Computed values

According to PBEsol, Pt3PdSiGe3 (Pm) has a unit-cell volume (Z = 1) of 126.3 Å³.
At the PBEsol level, Sr$_2$Sc$_3$InO$_8$ (Cm) shows a unit-cell volume (Z = 2) of 352.9 Å³.
According to PBEsol, Mo$_5$WRe$_2$ (P$\bar{4}$m2) has a unit-cell volume of 122.9 Å³ and a number of atoms in the cell of 8.
At the optPBE-vdW level, Nb3Cr (P4/mmm) shows a unit-cell volume (Z = 1) of 66.13 Å³.
According to r2SCAN+rVV10, RbBaGaTe3 (Cmcm) has a unit-cell volume of 957.8 Å³ and a number of formula units Z of 4.
According to r²SCAN, Am$_5$CmN$_6$ (C2/m) has a unit-cell volume of 376.3 Å³ and a number of atoms in the cell of 24.
At the r²SCAN level, SrGa$_4$S$_7$ (Pmn2$_1$) shows a unit-cell volume of 557.5 Å³, a number of atoms in the cell of 24 and a volume per atom of 23.23 Å³.
According to r²SCAN, Mg2MnH6 (I4/mmm) has a unit-cell volume (Z = 2) of 135.7 Å³.
At the MACE-MPA-0 (machine-learned potential) level, BaCaPtO$_3$ (C2/m) shows a unit-cell volume (24 atoms) of 383.4 Å³ and a volume per atom of 15.98 Å³.
At the rev-vdW-DF2 level, WBiI (P$\bar{6}$m2) shows a unit-cell volume (Z = 2) of 152.7 Å³.
According to EAM (force field), AgCu3 (P4/mmm) has a unit-cell volume of 106.0 Å³ and a number of atoms in the cell of 8.
According to AM05, MoNbAl$_6$ (C2/m) has a unit-cell volume (Z = 2) of 243.5 Å³.
According to PBEsol, Cs$_2$MgPb (Cmcm) has a unit-cell volume (16 atoms) of 745.2 Å³.
At the r²SCAN level, Ca2AuGe (P21/m) shows a unit-cell volume of 201.7 Å³, a number of atoms in the cell of 8 and a volume per atom of 25.21 Å³.
At the r2SCAN+U level, Sc$_2$GaTiO$_5$ (Cm) shows a unit-cell volume (Z = 16) of 1915 Å³.
According to r²SCAN, SrCuScSe$_3$ (Cmcm) has a unit-cell volume of 545.5 Å³ and a number of atoms in the cell of 24.
At the HSE06 level, NbW$_3$CN$_3$ (Pmm2) shows a unit-cell volume (Z = 1) of 81.85 Å³ and a volume per atom of 10.23 Å³.
According to PET-OMat-S (machine-learned potential), tetragonal CaC$_2$ has a unit-cell volume of 96.58 Å³ and a number of formula units Z of 2.
According to r2SCAN+rVV10, RbScSe$_2$ (R$\bar{3}$m) has a unit-cell volume (hexagonal axes, 12 atoms) of 326.3 Å³.
According to r²SCAN, Na$_2$ZrO$_3$ (C2/c) has a unit-cell volume (Z = 4) of 288.5 Å³.
At the PBEsol level, TiVO$_3$ (R3c) (remark: not the ground state; doubtful) shows a unit-cell volume (hexagonal axes) of 294.5 Å³ and a number of atoms in the cell of 30.
According to r²SCAN, Co$_3$Zn$_4$ (R$\bar{3}$m) has a unit-cell volume (hexagonal axes, 21 atoms) of 260.6 Å³ and a volume per atom of 12.41 Å³.
According to MACE-MPA-0+D3(BJ) (machine-learned potential), cubic SrSnO$_3$ (Pm$\bar{3}$m) has a unit-cell volume of 68.08 Å³, a number of atoms in the cell of 5 and a volume per atom of 13.62 Å³.
At the r²SCAN level, Hf$_2$Ir$_3$Sn$_2$ (R3m) shows a unit-cell volume (hexagonal axes, 21 atoms) of 393.5 Å³.